WC gives SrMnHgGa2 (P4/mmm) (remark: another spin order may be lower) a total spin moment per formula unit of 0.94 μB. r²SCAN predicts that LiVMoS4 (Pmma) has a total spin moment per formula unit of 0.00 μB.